Calculated properties

## KCaPS₄ in P2₁
DFT (PBE) results
net moment: 0.00 μB per formula unit

## Cs₂KNpF₆ in R3̄m
r2SCAN meta-GGA results
net moment: 4.0 μB per formula unit

## Pb₇C₂ in R3̄m
r2SCAN meta-GGA results
net moment: 0.00 μB per formula unit

## Ca₂CdP₂ in Cmc2₁
r2SCAN+rVV10 results
net moment: 0.00 μB per formula unit

## BaUO₂Br₆ in P2₁
r2SCAN meta-GGA results
net moment: 0.00 μB per formula unit

## RbBrF6 in Fm-3m
PBE0 results
net moment: 0.00 μB per formula unit

## alpha-manganese molybdate
vdW-DF2 results
remark: in its own antiferromagnetic order
net moment: 0.00 μB per formula unit

## wolframite-type iron vanadate
TASK results
remark: not the ground state
net moment: 5.00 μB per formula unit

## NaCuRhF₆ in P4₂nm
r2SCAN+U results
net moment: 0.00 μB per formula unit

## PdCo₂ in P3̄m1
DFT (PBE) results
net moment: 3.78 μB per formula unit

## Ba₄Y₂Mn₇O₁₅ in Cmmm
PBE+U results
remark: another spin order may be lower
net moment: 32.2 μB per formula unit

## BaCdI₄ in I4₁/a
r2SCAN+rVV10 results
net moment: 0.00 μB per formula unit